Calculations on SnTiN2 (R-3m) with MACE-MPA-0 (machine-learned potential) yield a volume of the unit cell (hexagonal axes, Z = 3) of 155.1 Å³.